## Al2PSb [P3m1]
DFT (PBEsol) results
conventional cell volume: 98.34 Å³
number of formula units Z: 1
volume per atom: 24.59 Å³